Simulation summary

When Al3Cu4 (I4/mmm) (-1% uniaxial strain along [001]) is calculated with DFT (r2SCAN) (remark: doubtful: two programs disagree under PBEsol), the σ (uniaxial, tension positive) is -1.293 GPa.

When lithium hydrogen selenide (Cc, #9) (-1.6% uniaxial strain along [001]) is calculated with MS1 (remark: doubtful: the cells may differ in a second way, such as a distortion that only some of them made, so their differences needn't come from the stated change), the σ (uniaxial, tension positive) is -0.406 GPa.

When InGa3P3As (Amm2) (+1% uniaxial strain along [001], other dimensions held) is calculated with MS-B86bl, the σ (uniaxial, tension positive) is 1.398 GPa.